According to HSE06, Ge_W in barium tungstate (space group C2/c) (1-in-4 replacement) has a theoretical width of the largest electronic gap close to E_F of 3.809 eV, a theoretical E_LUMO − E_HOMO of 2.116 eV, a net spin magnetization integrated over the cell of 2 μB and a largest on-site spin moment of 0.763 μB. According to r2SCAN with HSE06 band edges, O vacancy in T-YTaO4 (space group I41/a) (remark: further charges may be stable) has a number of unpaired electrons per defect of charge +2 of 0.00, a number of unpaired electrons per defect of charge +1 of 1 and a number of unpaired electrons per defect of charge 0 of 0.00.